CeBiNSe2 [P4/nmm]
functional: r2SCAN
r2SCAN gap without the coupling: 0.69 eV